Calculated properties

crystal  symmetry  theory  result
K4Ce3ScS8  R-3m, #166  r²SCAN+rVV10  S 3p orbital occupancy per atom 4.9; centroid of the occupied S 3p PDOS (E_VBM = 0) -3.21 eV
Ta4Nb5In  P4/mmm, #123  r²SCAN  Ta 5d orbital occupancy per atom 3.9; DOS-weighted average of E − E_F over occupied Ta 5d states -1.66 eV; Nb 4d orbital occupancy per atom 4.3; DOS-weighted average of E − E_F over occupied Nb 4d states -1.77 eV; In 5s orbital occupancy per atom 1.0; DOS-weighted average of E − E_F over occupied In 5s states -6.41 eV
LiCe2Ir4Si3  P-4m2, #115  r²SCAN  Ce 5d orbital occupancy per atom 2.3; DOS-weighted average of E − E_F over occupied Ce 5d states -3.06 eV; Ce 4f orbital occupancy per atom 1.1; DOS-weighted average of E − E_F over occupied Ce 4f states -0.63 eV; Ir 5d orbital occupancy per atom 8.1; DOS-weighted average of E − E_F over occupied Ir 5d states -3.19 eV
Y2IrAuAl4  Amm2  r²SCAN  Y 4d orbital occupancy per atom 2.1; DOS-weighted average of E − E_F over occupied Y 4d states -2.38 eV; Ir 5d orbital occupancy per atom 8.2; DOS-weighted average of E − E_F over occupied Ir 5d states -2.92 eV; Au 5d orbital occupancy per atom 9.5; DOS-weighted average of E − E_F over occupied Au 5d states -5.95 eV
La7BiBr12  R-3m, #166  r²SCAN+rVV10  Bi 6p orbital occupancy per atom 3.8; DOS-weighted average of E − E_F over occupied Bi 6p states -2.19 eV; Br 4p orbital occupancy per atom 5.3; DOS-weighted average of E − E_F over occupied Br 4p states -5.35 eV
Cs2Yb2AsP  P4mm, #99  r²SCAN+rVV10  Cs 5p orbital occupancy per atom 5.9; DOS-weighted average of E − E_F over occupied Cs 5p states -10.97 eV; Yb 5d orbital occupancy per atom 1.6; DOS-weighted average of E − E_F over occupied Yb 4f states -0.09 eV; As 4s orbital occupancy per atom 1.5
γ-tellurium dioxide  P212121, #19  r²SCAN  Te 5s orbital occupancy per atom 1.4; centroid of the occupied Te 5s PDOS (E_VBM = 0) -8.15 eV; Te 5p orbital occupancy per atom 1.9; centroid of the occupied Te 5p PDOS (E_VBM = 0) -4.33 eV; O 2p orbital occupancy per atom 5.0; centroid of the occupied O 2p PDOS (E_VBM = 0) -2.77 eV
ZnNiP2O7  P-1  r²SCAN+U  Zn 3d orbital occupancy per atom 10; centroid of the occupied Zn 3d PDOS (E_VBM = 0) -4.44 eV; Ni 3d orbital occupancy per atom 8.2; centroid of the occupied Ni 3d PDOS (E_VBM = 0) -2.19 eV; P 3p orbital occupancy per atom 1.1; centroid of the occupied P 3p PDOS (E_VBM = 0) -5.69 eV
ScZr2InC  P4/mmm, #123  r²SCAN  In 5p orbital occupancy per atom 2.6; DOS-weighted average of E − E_F over occupied In 5p states -2.22 eV; C 2p orbital occupancy per atom 3.4; DOS-weighted average of E − E_F over occupied C 2p states -3.27 eV
YZnSn2  P4/mmm  r²SCAN  Sn 5p orbital occupancy per atom 2.8; DOS-weighted average of E − E_F over occupied Sn 5p states -3.13 eV
PdCuAuZn  F-43m, #216  r²SCAN  Pd 4d orbital occupancy per atom 9.6; DOS-weighted average of E − E_F over occupied Pd 4d states -2.98 eV; Cu 3d orbital occupancy per atom 9.8; DOS-weighted average of E − E_F over occupied Cu 3d states -2.53 eV; Au 5d orbital occupancy per atom 9.8; DOS-weighted average of E − E_F over occupied Au 5d states -5.11 eV
TlZnRuF6  Imma, #74  r²SCAN  Ru 4d orbital occupancy per atom 6.0; centroid of the occupied Ru 4d PDOS (E_VBM = 0) -2.42 eV; F 2p orbital occupancy per atom 5.6; centroid of the occupied F 2p PDOS (E_VBM = 0) -5.62 eV
orthorhombic perovskite potassium manganese fluoride  Pnma, #62  r²SCAN+U  K 3p orbital occupancy per atom 6.0; centroid of the occupied K 3p PDOS (E_VBM = 0) -12.42 eV; Mn 3d orbital occupancy per atom 5.2; centroid of the occupied Mn 3d PDOS (E_VBM = 0) -1.57 eV; F 2p orbital occupancy per atom 5.8; centroid of the occupied F 2p PDOS (E_VBM = 0) -4.16 eV
Nb4Fe2In5  P2/m, #10  r²SCAN  In 5p orbital occupancy per atom 2.2; DOS-weighted average of E − E_F over occupied In 5p states -3.45 eV
Sr8RhAu2In  P2/m, #10  r²SCAN  Rh 4d orbital occupancy per atom 9.2; DOS-weighted average of E − E_F over occupied Rh 4d states -1.66 eV; Au 5d orbital occupancy per atom 9.9; DOS-weighted average of E − E_F over occupied Au 5d states -4.85 eV; In 5s orbital occupancy per atom 1.8; DOS-weighted average of E − E_F over occupied In 5s states -5.26 eV
RuCuAl2  Cmme  r²SCAN  Ru 4d orbital occupancy per atom 7.7; DOS-weighted average of E − E_F over occupied Ru 4d states -2.29 eV; Cu 3d orbital occupancy per atom 9.7; DOS-weighted average of E − E_F over occupied Cu 3d states -3.25 eV; Al 3p orbital occupancy per atom 2.2; DOS-weighted average of E − E_F over occupied Al 3p states -3.89 eV
C3H8BrNPd  P21/c, #14  r²SCAN+rVV10  N 2p orbital occupancy per atom 4.3; centroid of the occupied N 2p PDOS (E_VBM = 0) -5.78 eV; H 1s orbital occupancy per atom 0.6; centroid of the occupied H 1s PDOS (E_VBM = 0) -5.97 eV; Pd 4d orbital occupancy per atom 8.9; centroid of the occupied Pd 4d PDOS (E_VBM = 0) -1.07 eV
Sr4Au5Zn2  P2/m, #10  r²SCAN  Au 5d orbital occupancy per atom 9.9; DOS-weighted average of E − E_F over occupied Au 5d states -4.65 eV; Zn 3d orbital occupancy per atom 10; DOS-weighted average of E − E_F over occupied Zn 3d states -7.65 eV
Cs3Fe2Cl9  P63/mmc  r²SCAN+U+rVV10  Cs 5p orbital occupancy per atom 6.0; centroid of the occupied Cs 5p PDOS (E_VBM = 0) -5.82 eV; Fe 3d orbital occupancy per atom 5.8; centroid of the occupied Fe 3d PDOS (E_VBM = 0) -5.56 eV; Cl 3p orbital occupancy per atom 5.6; centroid of the occupied Cl 3p PDOS (E_VBM = 0) -1.38 eV
Ba2Cu(PO4)2  C2/m, #12  r²SCAN  Ba 5p orbital occupancy per atom 5.9; centroid of the occupied Ba 5p PDOS (E_VBM = 0) -10.52 eV; Cu 3d orbital occupancy per atom 9.2; centroid of the occupied Cu 3d PDOS (E_VBM = 0) -1.96 eV; P 3p orbital occupancy per atom 1.1; centroid of the occupied P 3p PDOS (E_VBM = 0) -5.12 eV
Fe2Ni  C2/m, #12  r²SCAN  Fe 3d orbital occupancy per atom 6.7; DOS-weighted average of E − E_F over occupied Fe 3d states -2.91 eV; Ni 3d orbital occupancy per atom 8.8; DOS-weighted average of E − E_F over occupied Ni 3d states -2.51 eV
PbGaCl3  C2/m, #12  r²SCAN+rVV10  Cl 3p orbital occupancy per atom 5.4; centroid of the occupied Cl 3p PDOS (E_VBM = 0) -2.41 eV
CaNTe  P21/c, #14  r²SCAN+rVV10  N 2p orbital occupancy per atom 3.1; centroid of the occupied N 2p PDOS (E_VBM = 0) -7.83 eV; Te 5s orbital occupancy per atom 1.8; centroid of the occupied Te 5s PDOS (E_VBM = 0) -9.77 eV; Te 5p orbital occupancy per atom 5.4; centroid of the occupied Te 5p PDOS (E_VBM = 0) -1.28 eV
TaCoRuSn  F-43m, #216  r²SCAN  Sn 5s orbital occupancy per atom 1.2; centroid of the occupied Sn 5s PDOS (E_VBM = 0) -9.12 eV; Sn 5p orbital occupancy per atom 3.0; centroid of the occupied Sn 5p PDOS (E_VBM = 0) -4.35 eV
Er11In6Si4  I4/mmm  r²SCAN  Si 3p orbital occupancy per atom 3.2; DOS-weighted average of E − E_F over occupied Si 3p states -2.05 eV
K(HF)(H2PO4)  P21/c  r²SCAN  O 2p orbital occupancy per atom 5.0; centroid of the occupied O 2p PDOS (E_VBM = 0) -2.53 eV; F 2p orbital occupancy per atom 5.7; centroid of the occupied F 2p PDOS (E_VBM = 0) -2.55 eV
ScHfIr6  P4/mmm, #123  r²SCAN  Sc 3d orbital occupancy per atom 1.9; DOS-weighted average of E − E_F over occupied Sc 3d states -2.74 eV; Hf 5d orbital occupancy per atom 3.1; DOS-weighted average of E − E_F over occupied Hf 5d states -3.33 eV; Ir 5d orbital occupancy per atom 7.9; DOS-weighted average of E − E_F over occupied Ir 5d states -2.98 eV
TiNiP  Pnma, #62  r²SCAN  Ti 3d orbital occupancy per atom 3.1; DOS-weighted average of E − E_F over occupied Ti 3d states -2.51 eV; Ni 3d orbital occupancy per atom 8.8; DOS-weighted average of E − E_F over occupied Ni 3d states -2.84 eV; P 3p orbital occupancy per atom 3.9; DOS-weighted average of E − E_F over occupied P 3p states -5.37 eV
TaV2Se6  C2/m, #12  r²SCAN+rVV10  Ta 5d orbital occupancy per atom 3.7; V 3d orbital occupancy per atom 3.8; DOS-weighted average of E − E_F over occupied V 3d states -2.15 eV; Se 4p orbital occupancy per atom 4.4; DOS-weighted average of E − E_F over occupied Se 4p states -3.15 eV
Mn2Ni9In  P4/mmm, #123  r²SCAN  In 5p orbital occupancy per atom 2.6; DOS-weighted average of E − E_F over occupied In 5p states -4.10 eV
Nd(IO3)3 (neodymium iodate)  P21/c, #14  r²SCAN  Nd 5d orbital occupancy per atom 1.1; centroid of the occupied Nd 5d PDOS (E_VBM = 0) -3.03 eV; I 5p orbital occupancy per atom 2.2; centroid of the occupied I 5p PDOS (E_VBM = 0) -4.92 eV; O 2p orbital occupancy per atom 4.9; centroid of the occupied O 2p PDOS (E_VBM = 0) -2.16 eV
IrPt2Ge4  C2/m, #12  r²SCAN  Ir 5d orbital occupancy per atom 8.1; DOS-weighted average of E − E_F over occupied Ir 5d states -3.21 eV; Pt 5d orbital occupancy per atom 8.9; DOS-weighted average of E − E_F over occupied Pt 5d states -4.09 eV; Ge 4s orbital occupancy per atom 1.5; DOS-weighted average of E − E_F over occupied Ge 4s states -8.90 eV